First-principles data

MgCo5Ga4 (P4/mmm) was studied in r2SCAN, where its states at the Fermi level per eV per atom of its element (Co 3d) equals 0.41, its states at the Fermi level per eV per atom of its element (Ga 4s) equals 0.007 and its states at the Fermi level per eV per atom of its element (Ga 4p) equals 0.086.
Ca2RhPd3Ge4 (P-4m2, tetragonal) was studied in r2SCAN, where its states at the Fermi level per eV per atom of its element (Ca 3d) equals 0.32, its states at the Fermi level per eV per atom of its element (Rh 4d) equals 0.62, its states at the Fermi level per eV per atom of its element (Pd 4d) equals 0.25, its states at the Fermi level per eV per atom of its element (Ge 4s) equals 0.044 and its states at the Fermi level per eV per atom of its element (Ge 4p) equals 0.43.
Sr3Au6Sn2Si (P-3m1, trigonal) was studied in r2SCAN, where its states at the Fermi level per eV per atom of its element (Sr 4d) equals 0.39, its states at the Fermi level per eV per atom of its element (Au 5d) equals 0.058, its states at the Fermi level per eV per atom of its element (Sn 5s) equals 0.031, its states at the Fermi level per eV per atom of its element (Sn 5p) equals 0.44 and its states at the Fermi level per eV per atom of its element (Si 3p) equals 0.31.
Within r2SCAN, V6WFe5 (Immm) is found to have a states at the Fermi level per eV per atom of its element (V 3d) of 0.90, a states at the Fermi level per eV per atom of its element (W 5d) of 0.24 and a states at the Fermi level per eV per atom of its element (Fe 3d) of 0.41.